[r2SCAN+rVV10] KNa2AgCl4 (space group Cmcm): theoretical Eg = 3.69 eV
[r²SCAN] YAgZn4 (space group F-43m): theoretical Eg = 0.00 eV